Calculated properties

PET-OMAD-S (machine-learned potential) run on Cs2I6LiY (Fm-3m, #225) finished: unit-cell volume = 1632 Å³, number of atoms in the cell = 40
hybrid DFT (HSE06) run on BaBi2O6 (P-31m, #162) finished: unit-cell volume = 155.9 Å³, number of atoms in the cell = 9
DFT (r2SCAN) run on AlB2-type lutetium diboride finished: unit-cell volume (3 atoms) = 33.33 Å³
r²SCAN+rVV10 run on As4ClFrO6 (P6/mmm, #191) finished: unit-cell volume (Z = 1) = 231.0 Å³
DFT (r2SCAN) run on Ni8Rh6Ta (P-1, #2) finished: unit-cell volume = 186.8 Å³, number of formula units Z = 1
BEEF-vdW run on AlPtSc (Cmcm, #63) finished: unit-cell volume = 213.5 Å³, number of formula units Z = 4, volume per atom = 17.79 Å³
DFT (r2SCAN) run on Sc5Si2Te2 (Cmce, #64) finished: unit-cell volume (Z = 4) = 769.5 Å³
DFT-PBE run on arsenic trioxide (P2_1/c, #14) finished: unit-cell volume = 379.4 Å³, number of formula units Z = 4
DFT (r2SCAN) run on BC6 (R-3m, #166) finished: unit-cell volume (hexagonal axes, Z = 6) = 248.2 Å³
BEEF-vdW run on BaCa3S4 (Cmmm) finished: unit-cell volume = 420.0 Å³, number of formula units Z = 2
PET-OMAD-S (machine-learned potential) run on HZO (P2_1/m, #11) finished: unit-cell volume = 247.6 Å³, number of atoms in the cell = 12
r²SCAN+D3(BJ)-ATM+SOC run on ClGaS (P2_1/m, #11) finished: unit-cell volume = 146.1 Å³, number of formula units Z = 2
DFT (r2SCAN) run on Au2InAl (P21/m) finished: unit-cell volume = 152.0 Å³, number of formula units Z = 2
DFT (LDA) run on lanthanum fluorosulfide (P-6m2, #187) finished: unit-cell volume (Z = 1) = 56.75 Å³
DFT (LDA) run on Br3IMg2 (P3m1, #156) finished: unit-cell volume (6 atoms) = 160.7 Å³
PET-OMat-S (machine-learned potential) run on WMoN2 (P3m1) finished: unit-cell volume (4 atoms) = 47.46 Å³